Formula; Symmetry; Functional; Remark; ΔHf [eV per atom]
FePtCo2Mn8; Pm; HSE06; doubtful: it includes the strain energy of another functional's geometry; 0.7